- tetragonal Mo₂B(211) on cubic CuI(110): r2SCAN+rVV10 minimum atom–atom distance between film and substrate 2.04 Å, dipole potential step across the interface 0.58 eV
- tetragonal TaAs(001) on orthorhombic GeS(100): r2SCAN+rVV10 minimum atom–atom distance between film and substrate 2.47 Å